Formula & Space group & Functional & Net magnetic moment per formula unit [μB] \\
\hline
Ti8OsCu2Te & P-1 & HSE06+D3 & 0.00 \\